MoVSi2 in Cmmm | DFT-PBEsol | N(EF) 0.759 states/eV per atom | Fermi velocity averaged over the Fermi surface 4.740 10⁵ m/s
Mn2PCl in P3m1 | DFT (LDA) | N(EF) 0.454 states/eV per atom | Fermi velocity averaged over the Fermi surface 2.033 10⁵ m/s | spin polarization ratio near the Fermi energy -12.43 % | largest local magnetic moment (spin contribution) 3.533 Bohr magnetons
Sn4CuAu3 in P-3m1, +1% biaxial strain in the (0001) plane | PBE+D3 | N(EF) 0.349 states/eV per atom
NiZn in P-6m2 | DFT (r2SCAN) | N(EF) 0.672 states/eV per atom